Computed values

Task: estimate the DFT (r2SCAN) result for tetragonal MnRuSr2O6 in P4/mcc.
Answer: unit cell volume 234.0 Å³ and number of atoms in the cell 20

Task: estimate the r2SCAN+D3(BJ) result for trigonal V2ZrSe6 in P-31m.
Answer: cell volume V (Z = 1) 196.1 Å³

Q: What does hybrid DFT (HSE06) give for tetragonal Cr2CdSrO8 in I-4m2?
A: The cell volume V is 343.2 Å³ and the number of formula units Z is 2.

Task: estimate the DFT (PBEsol) result for tetragonal InNiRh2B in P4/mmm.
Answer: cell volume 64.81 Å³ and number of atoms in the cell 5

Task: estimate the DFT (r2SCAN) result for monoclinic AlGaY6N8 in C2/m.
Answer: unit cell volume (32 atoms) 421.7 Å³

Task: estimate the r2SCAN+D3(BJ) result for Ag2Bi2SO3 in Imm2.
Answer: conventional cell volume 290.6 Å³ and number of atoms in the cell 16

Q: What does DFT (PBEsol) give for cubic Pt4Lu3YSb4 in P-43m?
A: The volume of the unit cell is 271.2 Å³ and the number of formula units Z is 1.

Task: estimate the DFT (r2SCAN) result for tetragonal SnZnK2Se4 in I-42m.
Answer: conventional cell volume 440.8 Å³ and number of formula units Z 2

Q: What does DFT (PBE) give for orthorhombic Ni5Ge3 in Cmmm?
A: The unit cell volume is 195.9 Å³, the number of atoms in the cell is 16 and the volume per atom is 12.24 Å³.

Q: What does DFT (PBE) give for hexagonal NbB2?
A: The unit cell volume is 27.86 Å³, the number of atoms in the cell is 3 and the volume per atom is 9.285 Å³.

Task: estimate the Stillinger-Weber (force field) result for tetragonal Zn2HgCdSe4 in P-42m.
Answer: conventional cell volume 201.7 Å³, number of atoms in the cell 8 and volume per atom 25.21 Å³

Q: What does r2SCAN+rVV10 give for monoclinic U2CeK2S6 in C2/m?
A: The cell volume V (22 atoms) is 647.9 Å³ and the volume per atom is 29.45 Å³.

Task: estimate the DFT (r2SCAN) result for orthorhombic Zn5Ag7Sc in Imm2.
Answer: volume of the unit cell (Z = 2) 429.3 Å³ and volume per atom 16.51 Å³

Task: estimate the hybrid DFT (HSE06) result for orthorhombic Ni2Cu6Ru in Immm (remark: doubtful).
Answer: volume of the conventional unit cell 220.9 Å³ and number of atoms in the cell 18

Task: estimate the PET-OMAD-S+D3(BJ) (machine-learned potential) result for rhombohedral LiNaCsSb in R3m.
Answer: unit cell volume (hexagonal axes, 12 atoms) 404.9 Å³

Task: estimate the MACE-MPA-0 (machine-learned potential) result for tetragonal TaZrGe2 in P4/mmm.
Answer: unit-cell volume 75.62 Å³ and number of formula units Z 1

Task: estimate the SevenNet-l3i5 (machine-learned potential) result for tetragonal Sn2PbBaSe6 in P4/mmm.
Answer: cell volume 292.2 Å³ and number of formula units Z 1

Q: What does DFT (r2SCAN) give for MnIr2Al4 in R-3m?
A: The unit cell volume (hexagonal axes, Z = 3) is 312.5 Å³ and the volume per atom is 14.88 Å³.

Q: What does r2SCAN+rVV10 give for Sr2Sc3Bi4 in P21/c?
A: The cell volume V is 520.9 Å³ and the number of formula units Z is 2.

Q: What does r2SCAN+D3(BJ)-ATM give for KAlO2 in P63/mmc?
A: The volume of the conventional unit cell (Z = 2) is 88.29 Å³.

Q: What does DFT (r2SCAN) give for tetragonal Y2SbO2 in I4/mmm?
A: The cell volume (10 atoms) is 196.2 Å³ and the volume per atom is 19.62 Å³.

Q: What does DFT (r2SCAN) give for orthorhombic Ag2SO4?
A: The unit cell volume is 766.1 Å³ and the number of atoms in the cell is 56.

Task: estimate the DFT (PBEsol) result for tetragonal PbLa3N2 in I4/mmm.
Answer: conventional cell volume (Z = 2) 287.4 Å³

Task: estimate the HSE06+D3 result for monoclinic IrInFeS5 in P2/m.
Answer: unit cell volume (Z = 4) 598.1 Å³ and volume per atom 18.69 Å³

Q: What does DFT (PBEsol) give for pyrite-type GeN2 in Pa-3?
A: The unit cell volume (12 atoms) is 103.0 Å³.

Task: estimate the DFT (PBEsol) result for orthorhombic InMgP2C2 in Pmm2.
Answer: unit cell volume (6 atoms) 99.51 Å³ and volume per atom 16.58 Å³

Q: What does AM05 give for NbSi2 in Cmcm?
A: The unit cell volume is 176.4 Å³ and the number of atoms in the cell is 12.

Q: What does DFT (PBEsol) give for tetragonal SnIrBa in P4/nmm?
A: The cell volume V (Z = 2) is 164.6 Å³.

Q: What does r2SCAN+rVV10 give for cubic Bi3YLa3 in P2_13?
A: The unit cell volume (28 atoms) is 926.0 Å³.

Task: estimate the DFT (r2SCAN) result for MoF3 in R-3c.
Answer: cell volume V (hexagonal axes) 340.6 Å³ and number of atoms in the cell 24

Q: What does DFT (r2SCAN) give for K2PbSe2O8 in R-3m?
A: The unit-cell volume (hexagonal axes) is 595.0 Å³ and the number of atoms in the cell is 39.

Task: estimate the DFT (r2SCAN) result for monoclinic Al3B2P5O20 in C2.
Answer: volume of the conventional unit cell (Z = 2) 775.2 Å³